Calculated properties

Within r²SCAN + spin-orbit coupling, free holes in Ga2S3 (I4_1md, tetragonal) is found to have a (S²σ/τ)_max at T = 300 K of 14 ×10¹⁰ W/(m K² s), a (S²σ/τ)_max at T = 600 K of 33 ×10¹⁰ W/(m K² s) and a (S²σ/τ)_max at T = 900 K of 43 ×10¹⁰ W/(m K² s).
Within r²SCAN + spin-orbit coupling, conduction electrons in SbO2 (Pnna, orthorhombic) is found to have a (S²σ/τ)_max at T = 300 K of 6.9 ×10¹⁰ W/(m K² s), a (S²σ/τ)_max at T = 600 K of 17 ×10¹⁰ W/(m K² s) and a (S²σ/τ)_max at T = 900 K of 27 ×10¹⁰ W/(m K² s).
Within HSE06 + spin-orbit coupling, free holes in SnBe2SiP4 (I-4, tetragonal) is found to have a peak thermoelectric power factor per relaxation time at 300 K for a thermopower magnitude of 100 μV/K or more of 8.7 ×10¹⁰ W/(m K² s) and a peak thermoelectric power factor per relaxation time at 600 K for a thermopower magnitude of 100 μV/K or more of 35 ×10¹⁰ W/(m K² s).
Within HSE06 + spin-orbit coupling, electrons in ZnAl2B28 (P1) is found to have a (S²σ/τ)_max at T = 300 K of 7.7 ×10¹⁰ W/(m K² s), a (S²σ/τ)_max at T = 600 K of 16 ×10¹⁰ W/(m K² s) and a (S²σ/τ)_max at T = 900 K of 20 ×10¹⁰ W/(m K² s).
Within HSE06 + spin-orbit coupling, free holes in BaSi7N10 (Pc, monoclinic) is found to have a (S²σ/τ)_max at T = 300 K of 11 ×10¹⁰ W/(m K² s), a (S²σ/τ)_max at T = 600 K of 18 ×10¹⁰ W/(m K² s) and a (S²σ/τ)_max at T = 900 K of 20 ×10¹⁰ W/(m K² s).
Free holes in SnZrO4 (I4_1/a, tetragonal) was studied in r²SCAN + spin-orbit coupling, where its (S²σ/τ)_max at T = 300 K equals 24 ×10¹⁰ W/(m K² s), its (S²σ/τ)_max at T = 600 K equals 41 ×10¹⁰ W/(m K² s) and its (S²σ/τ)_max at T = 900 K equals 45 ×10¹⁰ W/(m K² s).
Within r²SCAN + spin-orbit coupling, conduction electrons in Au2SrO4 (I4_1/a, tetragonal) is found to have a (S²σ/τ)_max at T = 300 K of 8.8 ×10¹⁰ W/(m K² s), a (S²σ/τ)_max at T = 600 K of 16 ×10¹⁰ W/(m K² s) and a (S²σ/τ)_max at T = 900 K of 17 ×10¹⁰ W/(m K² s).
Conduction electrons in 3R-WS2 (R3m, rhombohedral) was studied in HSE06 + spin-orbit coupling, where its peak thermoelectric power factor per relaxation time at 300 K for a thermopower magnitude of 100 μV/K or more equals 22 ×10¹⁰ W/(m K² s).
Electrons in MoCoB (Pnma) was studied in HSE06 + spin-orbit coupling, where its (S²σ/τ)_max at T = 300 K equals 0.80 ×10¹⁰ W/(m K² s), its (S²σ/τ)_max at T = 600 K equals 0.63 ×10¹⁰ W/(m K² s) and its (S²σ/τ)_max at T = 900 K equals 0.19 ×10¹⁰ W/(m K² s).
Conduction electrons in CuSrP (P6_3/mmc, hexagonal) was studied in r²SCAN + spin-orbit coupling (remark: The undoped crystal's own electrons and holes change the coefficient by 10 μV/K or more up to 10²⁰ per cm³ at 300 K, up to 10²⁰ at 600 K and up to 10²¹ at 900 K, and the second set's often at heavier doping and lower temperature too. Those values, of which some even have their sign reversed, hang on the overlap, and on giving electrons and holes the same relaxation time. r2SCAN can close a real gap. HSE06 gives these bands a gap of 0.35 eV), where its (S²σ/τ)_max at T = 300 K equals 8.4 ×10¹⁰ W/(m K² s), its (S²σ/τ)_max at T = 600 K equals 26 ×10¹⁰ W/(m K² s) and its (S²σ/τ)_max at T = 900 K equals 41 ×10¹⁰ W/(m K² s).
Within r²SCAN + spin-orbit coupling, free holes in double perovskite La2LiSbO6 is found to have a (S²σ/τ)_max at T = 300 K of 19 ×10¹⁰ W/(m K² s), a (S²σ/τ)_max at T = 600 K of 20 ×10¹⁰ W/(m K² s) and a (S²σ/τ)_max at T = 900 K of 19 ×10¹⁰ W/(m K² s).
Free holes in Cu2YLaO2Se2 (P4mm, tetragonal) was studied in r²SCAN + spin-orbit coupling, where its (S²σ/τ)_max at T = 300 K equals 8.9 ×10¹⁰ W/(m K² s), its (S²σ/τ)_max at T = 600 K equals 23 ×10¹⁰ W/(m K² s) and its (S²σ/τ)_max at T = 900 K equals 34 ×10¹⁰ W/(m K² s).
Within r²SCAN + spin-orbit coupling, free holes in Na2N2H18B12 (P-3m1, trigonal) (remark: The holes are so heavy that they may hop rather than move in bands, which the calculation assumes) is found to have a (S²σ/τ)_max at T = 300 K of 22 ×10¹⁰ W/(m K² s), a (S²σ/τ)_max at T = 600 K of 22 ×10¹⁰ W/(m K² s) and a (S²σ/τ)_max at T = 900 K of 20 ×10¹⁰ W/(m K² s).
Free holes in Ba5TeS4 (C2/m, monoclinic) was studied in HSE06 + spin-orbit coupling, where its (S²σ/τ)_max at T = 300 K equals 6.4 ×10¹⁰ W/(m K² s), its (S²σ/τ)_max at T = 600 K equals 12 ×10¹⁰ W/(m K² s) and its (S²σ/τ)_max at T = 900 K equals 16 ×10¹⁰ W/(m K² s).
Within r²SCAN + spin-orbit coupling, conduction electrons in InKBr3 (P-3, trigonal) is found to have a (S²σ/τ)_max at T = 300 K of 3.9 ×10¹⁰ W/(m K² s), a (S²σ/τ)_max at T = 600 K of 8.0 ×10¹⁰ W/(m K² s) and a (S²σ/τ)_max at T = 900 K of 9.3 ×10¹⁰ W/(m K² s).
Within HSE06 + spin-orbit coupling, conduction electrons in VCa3N3 (Cmcm, orthorhombic) is found to have a (S²σ/τ)_max at T = 300 K of 30 ×10¹⁰ W/(m K² s), a (S²σ/τ)_max at T = 600 K of 68 ×10¹⁰ W/(m K² s) and a (S²σ/τ)_max at T = 900 K of 86 ×10¹⁰ W/(m K² s).